Calculated properties

1. Ba2Rh3Sn5 in Ibam: r²SCAN number of electrons in occupied 5p states per Ba atom 6.0, occupied Ba 5p band center relative to the Fermi level -13.36 eV, number of electrons in occupied 4d states per Rh atom 8.6, occupied Rh 4d band center relative to the Fermi level -2.13 eV, number of electrons in occupied 5s states per Sn atom 1.5, occupied Sn 5s band center relative to the Fermi level -7.36 eV
2. LuNiAl2 in Cmcm: r²SCAN number of electrons in occupied 3p states per Al atom 2.3, occupied Al 3p band center relative to the Fermi level -3.05 eV
3. half-Heusler MgCuSn: r²SCAN number of electrons in occupied 3d states per Cu atom 9.8, occupied Cu 3d band center relative to the Fermi level -3.45 eV, number of electrons in occupied 5s states per Sn atom 1.7, occupied Sn 5s band center relative to the Fermi level -7.39 eV, number of electrons in occupied 5p states per Sn atom 3.6, occupied Sn 5p band center relative to the Fermi level -2.62 eV
4. C₂₈H₄₆Li₂N₄ in P-1, triclinic: r2SCAN+rVV10 number of electrons in occupied 2p states per C atom 2.8, C 2p-band center vs. VBM (occupied states) -7.57 eV, number of electrons in occupied 2p states per N atom 3.2, N 2p-band center vs. VBM (occupied states) -6.97 eV, number of electrons in occupied 1s states per H atom 0.6, H 1s-band center vs. VBM (occupied states) -8.00 eV
5. USb₂O₆ in C2/m, monoclinic: r2SCAN+rVV10 number of electrons in occupied 6d states per U atom 1.6, U 6d-band center vs. VBM (occupied states) -4.31 eV, number of electrons in occupied 5f states per U atom 2.5, U 5f-band center vs. VBM (occupied states) -2.72 eV, number of electrons in occupied 5s states per Sb atom 1.5, Sb 5s-band center vs. VBM (occupied states) -6.32 eV
6. bismuth iron protactinium oxide BiFe₂PaO₈ in I-4m2, tetragonal: r2SCAN+U number of electrons in occupied 6d states per Pa atom 1.5, occupied Pa 6d band center relative to the Fermi level -3.65 eV, number of electrons in occupied 5f states per Pa atom 1.4, occupied Pa 5f band center relative to the Fermi level -2.31 eV, number of electrons in occupied 2p states per O atom 4.9, occupied O 2p band center relative to the Fermi level -2.64 eV
7. Au₁₀In₃ intermetallic in P6₃/m, hexagonal: r²SCAN number of electrons in occupied 5d states per Au atom 9.7, occupied Au 5d band center relative to the Fermi level -4.69 eV, number of electrons in occupied 5s states per In atom 1.3, occupied In 5s band center relative to the Fermi level -6.27 eV, number of electrons in occupied 5p states per In atom 2.4, occupied In 5p band center relative to the Fermi level -4.26 eV
8. Sc₂HfZn₂ intermetallic in Cmcm, orthorhombic: r²SCAN number of electrons in occupied 3d states per Sc atom 2.1, occupied Sc 3d band center relative to the Fermi level -1.36 eV, number of electrons in occupied 5d states per Hf atom 3.4, occupied Hf 5d band center relative to the Fermi level -1.59 eV, number of electrons in occupied 3d states per Zn atom 9.9, occupied Zn 3d band center relative to the Fermi level -7.25 eV
9. K2CaCuCl5 in Cmc21: r2SCAN+rVV10 number of electrons in occupied 3p states per K atom 6.0, K 3p-band center vs. VBM (occupied states) -13.56 eV, number of electrons in occupied 3d states per Cu atom 9.8, Cu 3d-band center vs. VBM (occupied states) -0.80 eV, number of electrons in occupied 3p states per Cl atom 5.7, Cl 3p-band center vs. VBM (occupied states) -3.88 eV
10. ordered MoSe₀.₅S₁.₅ in P3m1, trigonal: r2SCAN+rVV10 number of electrons in occupied 4d states per Mo atom 5.2, Mo 4d-band center vs. VBM (occupied states) -3.55 eV, number of electrons in occupied 4p states per Se atom 4.2, Se 4p-band center vs. VBM (occupied states) -3.67 eV, number of electrons in occupied 3p states per S atom 4.3, S 3p-band center vs. VBM (occupied states) -3.95 eV
11. SrP₂TeO₈ in P2₁/c, monoclinic: r²SCAN number of electrons in occupied 3p states per P atom 1.1, P 3p-band center vs. VBM (occupied states) -4.96 eV, number of electrons in occupied 5s states per Te atom 1.6, Te 5s-band center vs. VBM (occupied states) -8.39 eV, number of electrons in occupied 5p states per Te atom 1.8, Te 5p-band center vs. VBM (occupied states) -5.48 eV
12. NiGeTe in P2₁/c, monoclinic: r²SCAN number of electrons in occupied 3d states per Ni atom 8.8, occupied Ni 3d band center relative to the Fermi level -2.50 eV, number of electrons in occupied 4s states per Ge atom 1.6, occupied Ge 4s band center relative to the Fermi level -8.41 eV, number of electrons in occupied 4p states per Ge atom 2.6, occupied Ge 4p band center relative to the Fermi level -3.46 eV
13. Cs2BaPu2O7 in I4/mmm: r2SCAN+U number of electrons in occupied 5f states per Pu atom 4.7, Pu 5f-band center vs. VBM (occupied states) -1.75 eV, number of electrons in occupied 2p states per O atom 4.8, O 2p-band center vs. VBM (occupied states) -2.23 eV
14. titanium cobalt palladium arsenide Ti₃Co₂Pd₂As₄ in Pm, monoclinic: r²SCAN number of electrons in occupied 4s states per As atom 1.6, occupied As 4s band center relative to the Fermi level -12.14 eV, number of electrons in occupied 4p states per As atom 3.8, occupied As 4p band center relative to the Fermi level -4.29 eV
15. CaAg₂ZnIn intermetallic in Imm2, orthorhombic: r²SCAN number of electrons in occupied 5p states per In atom 2.9, occupied In 5p band center relative to the Fermi level -2.62 eV
16. cesium yttrium zirconium sulfide Cs₂Y₂ZrS₆ in C2/m, monoclinic: r2SCAN+rVV10 number of electrons in occupied 5p states per Cs atom 6.0, Cs 5p-band center vs. VBM (occupied states) -7.84 eV, number of electrons in occupied 4d states per Y atom 1.8, number of electrons in occupied 4d states per Zr atom 2.5, number of electrons in occupied 3p states per S atom 4.9, S 3p-band center vs. VBM (occupied states) -1.61 eV
17. K4PaTa3O12 in Im-3m: r²SCAN number of electrons in occupied 5d states per Ta atom 2.3, Ta 5d-band center vs. VBM (occupied states) -3.43 eV, number of electrons in occupied 2p states per O atom 4.9, O 2p-band center vs. VBM (occupied states) -2.12 eV
18. C15H18INO in P-1: r2SCAN+rVV10 number of electrons in occupied 2p states per C atom 2.8, C 2p-band center vs. VBM (occupied states) -4.95 eV, number of electrons in occupied 1s states per H atom 0.7, H 1s-band center vs. VBM (occupied states) -5.19 eV, number of electrons in occupied 2p states per O atom 4.6, O 2p-band center vs. VBM (occupied states) -3.22 eV
19. silver zinc chloride Ag₄ZnCl₆ in Cc, monoclinic: r2SCAN+rVV10 number of electrons in occupied 4d states per Ag atom 9.9, Ag 4d-band center vs. VBM (occupied states) -1.85 eV, number of electrons in occupied 3d states per Zn atom 10, Zn 3d-band center vs. VBM (occupied states) -6.15 eV, number of electrons in occupied 3p states per Cl atom 5.6, Cl 3p-band center vs. VBM (occupied states) -2.98 eV
20. U2Tc3Si5 in P4/mnc: r²SCAN number of electrons in occupied 6d states per U atom 3.0, occupied U 6d band center relative to the Fermi level -3.25 eV, number of electrons in occupied 5f states per U atom 2.9, occupied U 5f band center relative to the Fermi level -0.73 eV, number of electrons in occupied 4d states per Tc atom 6.3, occupied Tc 4d band center relative to the Fermi level -2.61 eV
21. TiRhIrZn intermetallic in F-43m, cubic: r²SCAN number of electrons in occupied 3d states per Zn atom 10, occupied Zn 3d band center relative to the Fermi level -7.46 eV
22. Ag2PdBr4 in Cmce: r2SCAN+rVV10 number of electrons in occupied 4d states per Ag atom 9.9, Ag 4d-band center vs. VBM (occupied states) -2.81 eV, number of electrons in occupied 4d states per Pd atom 8.9, Pd 4d-band center vs. VBM (occupied states) -2.48 eV, number of electrons in occupied 4p states per Br atom 5.4, Br 4p-band center vs. VBM (occupied states) -3.35 eV
23. Mg2Ni3In2 in R3m: r²SCAN number of electrons in occupied 3d states per Ni atom 9.0, occupied Ni 3d band center relative to the Fermi level -1.57 eV, number of electrons in occupied 5s states per In atom 1.4, occupied In 5s band center relative to the Fermi level -6.01 eV, number of electrons in occupied 5p states per In atom 2.8, occupied In 5p band center relative to the Fermi level -2.83 eV
24. cesium thallium ruthenium fluoride CsTlRuF₆ in Imm2, orthorhombic: r²SCAN number of electrons in occupied 4d states per Ru atom 5.6, Ru 4d-band center vs. VBM (occupied states) -4.01 eV, number of electrons in occupied 2p states per F atom 5.6, F 2p-band center vs. VBM (occupied states) -4.72 eV
25. ScMgZr₂ intermetallic in P4/mmm, tetragonal: r²SCAN number of electrons in occupied 3d states per Sc atom 1.8, occupied Sc 3d band center relative to the Fermi level -0.95 eV, number of electrons in occupied 4d states per Zr atom 3.3, occupied Zr 4d band center relative to the Fermi level -1.09 eV
26. Tl2PbNp3O12 in C2/m: r2SCAN+U number of electrons in occupied 6p states per Pb atom 0.7, Pb 6p-band center vs. VBM (occupied states) -3.49 eV, number of electrons in occupied 6d states per Np atom 1.7, Np 6d-band center vs. VBM (occupied states) -3.69 eV, number of electrons in occupied 5f states per Np atom 3.5, Np 5f-band center vs. VBM (occupied states) -2.14 eV
27. Bi2ZrO5 in Pnma: r²SCAN number of electrons in occupied 2p states per O atom 5.0, O 2p-band center vs. VBM (occupied states) -3.11 eV
28. K₅H₃F₂ in C2/m, monoclinic: r²SCAN number of electrons in occupied 3p states per K atom 6.0, K 3p-band center vs. VBM (occupied states) -12.78 eV, number of electrons in occupied 1s states per H atom 1.6, H 1s-band center vs. VBM (occupied states) -0.35 eV, number of electrons in occupied 2p states per F atom 5.8, F 2p-band center vs. VBM (occupied states) -3.24 eV
29. NiPtBi4 in P21/c: r2SCAN+rVV10 number of electrons in occupied 3d states per Ni atom 8.9, occupied Ni 3d band center relative to the Fermi level -1.92 eV, number of electrons in occupied 5d states per Pt atom 9.0, occupied Pt 5d band center relative to the Fermi level -3.45 eV, number of electrons in occupied 6s states per Bi atom 1.8, occupied Bi 6s band center relative to the Fermi level -10.94 eV
30. ullmannite-type BiIrSe: r²SCAN number of electrons in occupied 6s states per Bi atom 1.8, Bi 6s-band center vs. VBM (occupied states) -10.82 eV, number of electrons in occupied 6p states per Bi atom 3.0, Bi 6p-band center vs. VBM (occupied states) -3.14 eV, number of electrons in occupied 5d states per Ir atom 8.0, Ir 5d-band center vs. VBM (occupied states) -2.34 eV
31. copper titanium telluride Cu₃TiTe₄ in P-43m, cubic: r2SCAN+rVV10 number of electrons in occupied 5p states per Te atom 4.5, occupied Te 5p band center relative to the Fermi level -2.61 eV
32. yttrium copper tin telluride YCuSnTe₃ in Pnma, orthorhombic: r2SCAN+rVV10 number of electrons in occupied 5s states per Te atom 1.8, Te 5s-band center vs. VBM (occupied states) -11.19 eV, number of electrons in occupied 5p states per Te atom 4.6, Te 5p-band center vs. VBM (occupied states) -2.65 eV